| compound | space group | method | result |
|---|---|---|---|
| AuZnSb | F-43m | HSE | calculated band gap 0.0 eV |
| As₃La₆S₂Sb | C2/m | r2SCAN+rVV10 | band centre from the Fermi level (filled shells, Sb 5p) -2.20 eV; electrons per atom (filled shells, As 4s) 1.5; band centre from the Fermi level (filled shells, As 4s) -10.45 eV; electrons per atom (filled shells, As 4p) 3.8; band centre from the Fermi level (filled shells, As 4p) -2.48 eV; electrons per atom (filled shells, S 3p) 4.6 |